Simulation summary

ordered Mg0.75Zn0.25O in #221 / HSE06+BSE / refractive index n at 589 nm with electron-hole interaction: 1.869
ScInN2 in P-4m2, -1.5% uniaxial strain along [001] / HSE06+BSE / refractive index n at 589 nm with electron-hole interaction: 2.801
Pb2ScBiO6 in Fm-3m, on the lattice of Ba2ScBiO6 / HSE06+BSE / refractive index n at 589 nm with electron-hole interaction: 2.603
3C-silicon carbide, (111) in-plane biaxial strain of +0.5% / HSE06+BSE / refractive index n at 589 nm with electron-hole interaction: 2.761; vs experimental value: unstrained SiC (3C, F-43m): refractive index 2.7 (300 K)
potassium tantalate in #221, relaxed from Pm-3m / HSE06+BSE / refractive index n at 589 nm with electron-hole interaction: 2.418; vs experimental value: refractive index 2.24 (cubic, single crystal, at 623 nm)
rhombohedral BiAlO3 in #161, (10-10) in-plane biaxial strain of -1% / G0W0+BSE / refractive index n at 589 nm with electron-hole interaction: 2.546
CsRb3Pd2H8 in #81, at 4 GPa / HSE06+BSE / refractive index n at 589 nm with electron-hole interaction: 2.066